[r2SCAN] WNd₂C₂ (space group P4₂/mnm): partial DOS of Nd 5d states at E_F per eV and Nd atom = 0.52, partial DOS of W 5d states at E_F per eV and W atom = 0.71, partial DOS of C 2p states at E_F per eV and C atom = 0.15
[r2SCAN] Be₂Mo (space group I4/mmm): magnetic moment per atom = 0.00 μB per atom
[mBEEF] In₂Ca₃O₆ (space group I4/mmm): m_h* (harmonic average over directions) = 0.914 m0
[r2SCAN] uranium dodecaboride (space group Fm-3m): L* value = 70, CIE b* = -3, CIELAB chroma = 3
[r2SCAN] LiPuOSe (space group P4/nmm): spontaneous magnetization = 0.82 T
[r2SCAN] Co₆ZrSc₅ (space group Cmmm): modulus of elasticity in shear = 68.5 GPa, tensile modulus = 170 GPa, Poisson coefficient = 0.24, calculated density = 5.93 g/cm³, bulk modulus = 108 GPa, A^U = 0.04
[r2SCAN] VMn₂Se₄ (space group C2/m): frequency of the highest phonon mode = 243 cm^-1, arithmetic mean of the phonon frequencies = 148 cm^-1, Debye temperature from the mean phonon frequency = 283 K, width of the largest phonon bandgap = 0 cm^-1, vibrational energy at 0 K = 27.4 meV per atom, heat capacity per unit mass at constant volume and 298 K = 0.349 J g⁻¹ K⁻¹
[PBEsol] GaVF₆ (space group R-3), ε_biax = +0.75% in the (0001) plane: lowest Γ-point phonon frequency excluding acoustic modes (imaginary reported as negative) = 114.5 cm^-1
[r2SCAN] InNiLa₃S₇ (space group P6₃): axial thermal expansivity (1/a)(da/dT) at 300 K = 7.7 10⁻⁶/K, coefficient of linear thermal expansion (CLTE) parallel to b at 300 K = 7.7 10⁻⁶/K, linear thermal expansion coefficient along the c axis at 300 K = 12.4 10⁻⁶/K
[r2SCAN] Al₅Zn₂Ba (space group Immm) (remark: metallic, and in good metals electrons carry most of the heat): ratio of bulk modulus to shear modulus = 1.45, longitudinal acoustic velocity = 5.37 km/s, transverse wave speed c_T = 3.22 km/s, Debye sound velocity v_D = 3.56 km/s, Debye temperature = 391 K, minimum phonon thermal conductivity = 0.89 W/m-K
[r2SCAN+rVV10 with HSE06 band edges] I-42d CuInTe2(103) on P63/mmc WS2(0001): barrier height for holes going from the film to the substrate = 0.600 eV, barrier height for electrons going from the substrate to the film = -0.0723 eV
[Boltzmann equation in r2SCAN+rVV10] Si2Te (space group Cmcm): mean relative phonon linewidth at 300 K (dispersion-corrected r2SCAN) = 0.8 %
[PBEsol with spin–orbit coupling] Rh₂Th (space group P6₃/mmc): Drude plasma frequency = 1.9 eV, root-mean-square Fermi velocity = 0.32 ×10⁶ m/s, density of states at the Fermi level for both spins = 0.26 per eV per atom, λ = 0.23, transport e-ph coupling strength (λ_tr) = 0.24, phonon energy at 50% of the integrated transport EPC strength λ_tr = 10 meV
[HISS] Al5N3As2 (space group R3m), on the lattice of Ga5N3As2: calculated E_gap = 0.00 eV
[LDA] Ti4ZnCoN2 (space group Amm2), +2.4% biaxial strain in the (010) plane, other dimensions held: DOS within ~0.2 eV of E_F = 0.650 states/eV per atom
[HSE06 with r2SCAN's spin-orbit shift] bilayer with MoSi₂N₄ on top of Cu₂WS₄: calculated bandgap of the bottom layer = 2.48 eV, calculated bandgap of the top layer = 2.40 eV
[r2SCAN+rVV10 shifted to the HSE06 gap] CeCs₂S₂Cl₂ (space group I4/mmm): calculated energy difference ΔE (absorption onset minus band gap) = 0.13 eV, absorption threshold for vertical transitions at α = 10 μm⁻¹ = 2.71 eV, direct-transition absorption coefficient α(589 nm) = 4.7 per μm, theoretical maximum power conversion efficiency of a 0.5 μm thick solar cell from direct absorption = 29.4 %
[r2SCAN] SnTiSr₂O₆ (space group I4/m): lowest Γ-point phonon frequency excluding acoustic modes (imaginary reported as negative) = -25.23 cm^-1
[r2SCAN] Pr5Ru3Al2 (space group I213): L* value = 80, CIELAB red-green coordinate a* = -1, CIE b* = 0.00, CIELAB chroma = 1
[DD-RSH-CAM] Sn3GeO8 (space group Immm), Al on Ge's site (remark: further charges may be stable): acceptor level (0/-1) above E_v = 1.82 eV, acceptor level (0/-1) below E_c = 2.38 eV
[r2SCAN] InZn₃Zr₄ (space group P4/mmm): ρλ figure of merit along the worst transport axis = 75.4 ×10⁻¹⁶ Ω m²
[r2SCAN+rVV10] Sc3Ru2Co (space group P4/mmm), (101) surface, 11.9 Å film (remark: doubtful: it includes the strain energy of another functional's geometry): surface energy = 2.51 J m-2
[r2SCAN+U] CaCuC₂O₆ (space group P-1): magnetic moment at the Cu site = 0.74 μB
[the study of a defect (r2SCAN, along one configuration coordinate)] La₂O₄ (space group C2/m), Sr_La: FWHM of the defect emission band at 300 K = 0.81 eV, Huang–Rhys parameter S of the defect center = 12.9
[r2SCAN] VMgBiO₅ (space group P2₁/c), for T = 600 K: ω at 50% κ_ph accumulation = 40 cm^-1, ω at 90% κ_ph accumulation = 211 cm^-1
[r2SCAN] YSe₃O₉ (space group Cc): calculated direct band gap = 1.20 eV
[r2SCAN+rVV10] Cu3TaTe2Se2 (space group Cmm2): C11 = 88.6 GPa, C12 = 23.1 GPa, C13 = 22.2 GPa, C22 = 68.6 GPa, C23 = 20.0 GPa, C33 = 75.9 GPa
[r2SCAN] SnAgYS₃ (space group Pnma): conduction-band effective mass along b = 0.29 m0, electron effective mass along a = 0.58 m0, electron effective mass along c = 4.8 m0
[r2SCAN with HSE06 band edges] Al₂GaN₃ (space group Cc), Nᵢ, at the allowed chemical potentials that minimize its formation energy (remark: further charges may be stable): ΔE_f(q = +3) with the Fermi energy at the VBM = 2.85 eV, ΔE_f(q = +2) with the Fermi energy at the VBM = 2.98 eV, ΔE_f(q = +1) with the Fermi energy at the VBM = 3.53 eV, ΔE_f(q = 0) with the Fermi energy at the VBM = 5.82 eV, ΔE_f(q = -1) with the Fermi energy at the VBM = 8.80 eV
[r2SCAN+rVV10] PdSnSe4 (space group P2/m): DOS at the Fermi level = 0.10 per eV per atom
[HSE06] ZrCdK₂O₄ (space group P2/m): calculated direct band gap = 4.49 eV, calculated fundamental gap including spin–orbit effects = 3.94 eV
[r2SCAN] HfAgRbS₃ (space group P2₁/m): ΔE(VB1–VB2) = 0.36 eV